| Formula | Space group | Theory | Powder d_eff [pm/V] | Maximum second-order NLO coefficient d for co-polarized fundamental and SH waves [pm/V] | Nonlinear optical Miller delta δM [pm/V] |
|---|---|---|---|---|---|
| CaLa2B10O19 | C2 | r²SCAN | 0.83 | 1.30 | 0.110 |